DFT results

MgY2In9 [P4/mmm], neutral In vacancy (site 1 of 4), 24-atom cell
functional: DFT-PBEsol
density of states within about 0.4 eV of the Fermi energy: 0.442 states/eV per atom

Fm-3m KCl(100) on P63mc CdS(11-20)
functional: r2SCAN+rVV10
work per unit area to separate the interface into two free surfaces: 0.230 J/m²
smallest cross-interface atomic separation: 2.67 Å
interfacial dipole: -0.877 eV

Ti2RuZn [P4/mmm]
functional: DFT-r2SCAN
compression modulus: 168 GPa

As2O5 [P212121], self-trapped electron
functional: DFT-r2SCAN
remark: no self-trapped carrier was found
polaron self-trapping energy: 0.00 eV

BaLu2O4 [Fd-3m], holes
functional: HSE06 with spin–orbit coupling
Seebeck coefficient (1e+18 cm⁻³ doping, 900 K): 809 μV K⁻¹
Seebeck coefficient (1e+19 cm⁻³ doping, 900 K): 611 μV K⁻¹
Seebeck coefficient (1e+20 cm⁻³ doping, 900 K): 413 μV K⁻¹
Seebeck coefficient (1e+21 cm⁻³ doping, 900 K): 216 μV K⁻¹

La2TaRh3As4 [P-4m2]
functional: DFT-r2SCAN
nearest-neighbour Rh–As distance: 2.46 Å
nearest-neighbour Ta–As distance: 2.60 Å
nearest-neighbour La–As distance: 3.21 Å

P4/mbm KAlF4(001) on Cmcm NaAlF4(010)
functional: r2SCAN+rVV10
work per unit area to separate the interface into two free surfaces: 0.375 J/m²
smallest cross-interface atomic separation: 2.33 Å
interfacial dipole: -1.38 eV

a-Te33.33O66.67
functional: DFT-r2SCAN
remark: a learned potential made the glass
static dielectric constant: 26.13
optical dielectric constant: 4.64

Ti2As [P4/nmm]
functional: DFT-HSE06
lowest zone-center optical phonon frequency (negative if imaginary): -65.17 cm-1

SrRhPd2B [P4/mmm]
functional: DFT-r2SCAN
volume per atom: 16.0 Å^3/atom

Y6As2Te3S [C2/m]
functional: r2SCAN+rVV10
reflectivity (450 nm): 25 %
reflectivity (550 nm): 25 %
reflectivity (633 nm): 27 %
reflectivity (650 nm): 28 %

Rb2SmHoTe4 [P2/m]
functional: r2SCAN+rVV10
remark: 4f levels left out
energy above hull (E_hull): 2 meV atom⁻¹
density: 5.57 g/cm^3

CeSiO [Cmcm], (041)-oriented surface
functional: DFT-r2SCAN
vacuum work function: 3.57 eV

WC-type RuB
functional: DFT-r2SCAN
cell parameter a: 2.857 Å
c-axis lattice parameter: 2.844 Å
density: 9.239 g/cm^3
average nearest-neighbor distance ⟨dNN⟩: 2.178 Å
mean bond length at the Ru site for 6-fold coordination: 2.178 Å
measured: a = 2.852, c = 2.855 Å (WC type)

Pd4Cu3Au [Pmma]
functional: DFT-r2SCAN
reflectivity (450 nm): 55 %
reflectivity (550 nm): 60 %
reflectivity (633 nm): 62 %
reflectivity (650 nm): 63 %

LiAgPuBr6 [P-31c]
functional: r2SCAN+U
average QTAIM charge of Li: 0.91 e
average QTAIM charge of Ag: 0.60 e
average QTAIM charge of Pu: 2.09 e
average QTAIM charge of Br: -0.60 e